dimorphite (As₄S₃), Cdᵢ by the study of a defect in DD-RSH-CAM (with r²SCAN+rVV10's lattice and size correction) -> donor level below the CBM (DD-RSH-CAM) 1.11 eV, acceptor charge transition level (CTL) of the defect above E_V in DD-RSH-CAM 2.75 eV, deepest defect level from the nearest band edge (DD-RSH-CAM) 1.30 eV
sphalerite (ZnS), Hᵢ by the study of a defect in DD-RSH-CAM (with r²SCAN's lattice and size correction) -> donor level below the CBM (DD-RSH-CAM) 1.39 eV, acceptor charge transition level (CTL) of the defect above E_V in DD-RSH-CAM 2.70 eV, deepest defect level from the nearest band edge (DD-RSH-CAM) 1.39 eV, ΔE_form(H_i, q = +1, E_F = E_VBM) from DD-RSH-CAM with a H₂(g) reservoir 0.01 eV
6H-SiC, Sᵢ by the study of a defect in DD-RSH-CAM (with r²SCAN's lattice and size correction) -> donor level below the CBM (DD-RSH-CAM) 2.21 eV, deepest defect level from the nearest band edge (DD-RSH-CAM) 0.94 eV
Sr₄As₂O (P4/nmm), Va_O by the study of a defect in DD-RSH-CAM (with r²SCAN's lattice and size correction) -> donor level below the CBM (DD-RSH-CAM) 0.23 eV, separation of the deepest V_O level from E_V or E_C, whichever is closer (DD-RSH-CAM) 0.88 eV